AgGe2SbTe4 (P4/mmm) by r2SCAN+rVV10 → fraction of incident solar radiation absorbed by a flat surface 23 %, quasi-static Q_LSPR (−ε1/ε2) at 633 nm 1.02, reflectance at 633 nm 79 %, T_vis (daylight, 10 nm thick film) 16 %, 633 nm reflectivity contrast between light polarizations 1 points, mean imaginary relative permittivity ε″ due to interband transitions in the 800–2500 nm range 93.4
InTe2 (P-3m1) by r2SCAN+rVV10 → fraction of incident solar radiation absorbed by a flat surface 40 %, quasi-static Q_LSPR (−ε1/ε2) at 532 nm 0.21, reflectance at 532 nm 62 %, T_vis (daylight, 10 nm thick film) 16 %
CaBeAs2 (P4/nmm) by r2SCAN+rVV10 → fraction of incident solar radiation absorbed by a flat surface 49 %, quasi-static Q_LSPR (−ε1/ε2) at 633 nm 0.00, reflectance at 633 nm 49 %, T_vis (daylight, 10 nm thick film) 69 %, 633 nm reflectivity contrast between light polarizations 30 points
PdHgPb (F-43m) by r2SCAN → fraction of incident solar radiation absorbed by a flat surface 26 %, quasi-static Q_LSPR (−ε1/ε2) at 633 nm 1.30, reflectance at 633 nm 78 %, T_vis (daylight, 10 nm thick film) 29 %
ThRuP (Pnma) by r2SCAN → fraction of incident solar radiation absorbed by a flat surface 49 %, quasi-static Q_LSPR (−ε1/ε2) at 633 nm 0.00, reflectance at 633 nm 48 %, T_vis (daylight, 10 nm thick film) 22 %, 633 nm reflectivity contrast between light polarizations 1 points
Zr2CH2 (P-3m1) by r2SCAN+rVV10 → fraction of incident solar radiation absorbed by a flat surface 47 %, quasi-static Q_LSPR (−ε1/ε2) at 1550 nm 0.15, reflectance at 1550 nm 59 %, 1550 nm reflectivity contrast between light polarizations 8 points
YNiSi (Pnma) by r2SCAN → fraction of incident solar radiation absorbed by a flat surface 51 %, quasi-static Q_LSPR (−ε1/ε2) at 633 nm 0.00, reflectance at 633 nm 47 %, 633 nm reflectivity contrast between light polarizations 10 points, second-highest principal plasma energy divided by the highest 0.69
LiAlSi (P63mc), wavelength: 250, thickness: 10 by PBEsol → fraction of incident solar radiation absorbed by a flat surface 47 %, T_vis (daylight, 10 nm thick film) 9 %, hyperbolic bandwidth 0.00 eV, 250 nm reflectivity contrast between light polarizations 4 points